At the r2SCAN meta-GGA level, tetragonal Lu5Ga3O (I4/mcm) shows an average Bader charge of Lu of 1.54 e, an average Bader charge of Ga of -2.07 e and an average Bader charge of O of -1.47 e.